{"formula": "Mn5TiP6O24", "sg": "P1", "xc": "r2SCAN+U shifted to the HSE06 gap", "refractive index at long wavelengths": 1.94, "electronic permittivity": 3.75, "refractive index at 589 nm": 2.40, "birefringence at long wavelengths": 0.067, "birefringence at 589 nm": 0.621, "onset of direct absorption at 1 per μm [eV]": 2.06}
{"formula": "Rb2SiSe2S", "sg": "C2/m", "xc": "r2SCAN+rVV10 shifted to the HSE06 gap", "refractive index at long wavelengths": 1.96, "electronic permittivity": 3.86, "refractive index at 589 nm": 2.03, "birefringence at long wavelengths": 0.147, "birefringence at 589 nm": 0.179, "Abbe number": 20}
{"formula": "Bi2ZnCrO6", "sg": "P1", "xc": "r2SCAN+U shifted to the HSE06 gap", "refractive index at long wavelengths": 2.42, "electronic permittivity": 5.83, "refractive index at 589 nm": 2.64, "birefringence at long wavelengths": 0.167, "birefringence at 589 nm": 0.276, "onset of direct absorption at 1 per μm [eV]": 2.21}
{"formula": "Ga4ZnCdS8", "sg": "P-4", "xc": "r2SCAN shifted to the HSE06 gap", "refractive index at long wavelengths": 2.32, "electronic permittivity": 5.39, "refractive index at 589 nm": 2.43, "birefringence at long wavelengths": 0.001, "birefringence at 589 nm": 0.002, "Abbe number": 17}
{"formula": "NpCs2S2Cl2", "sg": "I4/mmm", "xc": "r2SCAN+rVV10 shifted to the HSE06 gap", "refractive index at long wavelengths": 2.06, "electronic permittivity": 4.25, "refractive index at 589 nm": 2.05, "birefringence at long wavelengths": 0.334, "birefringence at 589 nm": 0.313, "onset of direct absorption at 1 per μm [eV]": 1.75}
{"formula": "SrSO3", "sg": "P21/m", "xc": "r2SCAN shifted to the HSE06 gap", "refractive index at long wavelengths": 1.74, "electronic permittivity": 3.04, "refractive index at 589 nm": 1.76, "birefringence at long wavelengths": 0.099, "birefringence at 589 nm": 0.104, "Abbe number": 54}
{"formula": "NH4Cl·NH3", "sg": "Pca21", "xc": "r2SCAN+rVV10 shifted to the HSE06 gap", "refractive index at long wavelengths": 1.43, "electronic permittivity": 2.05, "refractive index at 589 nm": 1.44, "birefringence at long wavelengths": 0.003, "birefringence at 589 nm": 0.003, "Abbe number": 52}
{"formula": "tetragonal inverse spinel SnMg2O4", "xc": "r2SCAN shifted to the HSE06 gap", "refractive index at long wavelengths": 1.77, "electronic permittivity": 3.13, "refractive index at 589 nm": 1.79, "birefringence at long wavelengths": 0.004, "birefringence at 589 nm": 0.005, "Abbe number": 44}
{"formula": "BiCaO2At", "sg": "I4mm", "xc": "r2SCAN shifted to the HSE06 gap+SOC", "refractive index at long wavelengths": 2.54, "electronic permittivity": 6.46, "refractive index at 589 nm": 2.62, "birefringence at long wavelengths": 0.275, "birefringence at 589 nm": 0.114, "onset of direct absorption at 1 per μm [eV]": 1.22}
{"formula": "Be2HgTl2F8", "sg": "R-3m", "xc": "r2SCAN+rVV10 shifted to the HSE06 gap", "refractive index at long wavelengths": 1.76, "electronic permittivity": 3.10, "refractive index at 589 nm": 1.80, "birefringence at long wavelengths": 0.005, "birefringence at 589 nm": 0.009, "Abbe number": 29}
{"formula": "Mo2AgSbO8", "sg": "I-4", "xc": "r2SCAN shifted to the HSE06 gap", "refractive index at long wavelengths": 2.47, "electronic permittivity": 6.10, "refractive index at 589 nm": 2.63, "birefringence at long wavelengths": 0.152, "birefringence at 589 nm": 0.210, "Abbe number": 11}
{"formula": "NpCrCsS4", "sg": "P-1", "xc": "r2SCAN+rVV10 shifted to the HSE06 gap", "refractive index at long wavelengths": 2.83, "electronic permittivity": 7.99, "refractive index at 589 nm": 2.12, "birefringence at long wavelengths": 0.933, "birefringence at 589 nm": 0.826, "onset of direct absorption at 1 per μm [eV]": 1.19}
{"formula": "Np2O3Cl4", "sg": "P-1", "xc": "r2SCAN+rVV10 shifted to the HSE06 gap", "refractive index at long wavelengths": 2.21, "electronic permittivity": 4.90, "refractive index at 589 nm": 2.38, "birefringence at long wavelengths": 0.076, "birefringence at 589 nm": 0.099, "onset of direct absorption at 1 per μm [eV]": 2.53}
{"formula": "TaTlCs2O4", "sg": "Imm2", "xc": "r2SCAN shifted to the HSE06 gap", "refractive index at long wavelengths": 1.83, "electronic permittivity": 3.36, "refractive index at 589 nm": 1.87, "birefringence at long wavelengths": 0.012, "birefringence at 589 nm": 0.016, "Abbe number": 29}
{"formula": "CsYC2O6", "sg": "C2/c", "xc": "r2SCAN shifted to the HSE06 gap", "refractive index at long wavelengths": 1.67, "electronic permittivity": 2.78, "refractive index at 589 nm": 1.68, "birefringence at long wavelengths": 0.094, "birefringence at 589 nm": 0.098, "Abbe number": 60}
{"formula": "AlCa2SbO6", "sg": "P21/c", "xc": "r2SCAN shifted to the HSE06 gap", "refractive index at long wavelengths": 1.86, "electronic permittivity": 3.46, "refractive index at 589 nm": 1.88, "birefringence at long wavelengths": 0.011, "birefringence at 589 nm": 0.011, "Abbe number": 51}